First-principles data

fluor-topaz (Al2SiO4F2) / r2SCAN shifted to the HSE06 gap / onset of direct absorption at 1 per μm 9.03 eV / calculated onset above band gap 0.94 eV / onset of direct absorption at 10 per μm 9.57 eV / direct absorption at 589 nm 0.00 per μm / efficiency of an ideal solar cell 0.5 μm thick by direct absorption 0.0 %
C10H9ClN2O6 (P-1, triclinic) / r2SCAN+rVV10 shifted to the HSE06 gap / onset of direct absorption at 1 per μm 3.97 eV / calculated onset above band gap 0.07 eV / onset of direct absorption at 10 per μm 4.25 eV / direct absorption at 589 nm 0.00 per μm / efficiency of an ideal solar cell 0.5 μm thick by direct absorption 0.0 %